Calculated properties

Task: estimate the r²SCAN result for Pd3AuZn4 (P4/mmm).
Answer: avg. Im ε_inter for λ from 800 to 2500 nm 27